Calculated properties

Crystal	Symmetry	Method	Cell volume [Å³]	Number of formula units Z
Ti₂RuNiBi₂	I4̄2d, no. 122	optB88-vdW	479.3	4
AlAsO4	P3121	SevenNet-0+D3(BJ) (machine-learned potential)	245.4	3